First-principles data

* YZn3 (Pnma): r²SCAN electrical resistivity due to phonon scattering at 300 K in the direction of highest conductivity, calculated with r²SCAN 29.93 μΩ cm, r2SCAN electrical resistivity anisotropy ratio (max/min) 1.73, phonon-limited resistivity at 77 K from the Ziman formula (r2SCAN) 6.75 μΩ cm, temperature coefficient of the phonon-limited resistivity at 300 K in r2SCAN 0.351 % per K, τ_Drude(300 K) 9.5 fs, r2SCAN plasma frequency 3.75 eV
* Y4PtAg3 (P4/mmm): r²SCAN electrical resistivity due to phonon scattering at 300 K in the direction of highest conductivity, calculated with r²SCAN 21.16 μΩ cm